Computed values

| formula | symmetry | case | functional | remark | result |
|---|---|---|---|---|---|
| Bi7Nb3O18 | P1 | interstitial O, in the growth that favours it most | r2SCAN with HSE06 band edges | further charges may be stable | ΔE_f(q = 0) with the Fermi energy at the VBM 2.18 eV; ΔE_f(q = -2) with the Fermi energy at the VBM 3.97 eV |
| NbFe6P4 | P-6m2 | - | r2SCAN | - | logarithmic volume derivative of the magnetic moment 2.50; incompressibility K 160 GPa |